Simulation summary

ordered Nb₀.₅Ta₀.₅ (space group P4/mmm) by LDA → unit cell volume (2 atoms) 34.91 Å³
ordered Si₀.₅Ge₀.₅ (space group P6̄m2) by rSCAN → volume of the unit cell 85.63 Å³, number of atoms in the cell 4
PtCoAl (space group P-62m) by r2SCAN → volume of the conventional unit cell (9 atoms) 121.1 Å³
MnGa₂₆N₂₇ (space group Fm3̄m) by r2SCANh → unit cell volume 2009 Å³, number of atoms in the cell 216, volume per atom 9.300 Å³
CaCrO4 (space group I41/amd) by r2SCAN → unit cell volume (24 atoms) 326.9 Å³
sodium diselenide (NaSe) (space group P6̄2m) by PET-MAD-S 1.6 (machine-learned potential) → cell volume 310.9 Å³, number of atoms in the cell 12
KAlS₂ (space group C2) by PBEsol → volume of the conventional unit cell (Z = 4) 475.8 Å³
MnFeSi (space group P-3m1) by r2SCAN → conventional cell volume (Z = 2) 70.20 Å³